Calculated properties

W4Sb2Se11 [P312] / optB86b-vdW / magnetic moment: 0.00 μB per formula unit
NaNbTeO6 [R3] / DFT-r2SCAN / net magnetisation per formula unit: 0.00 μB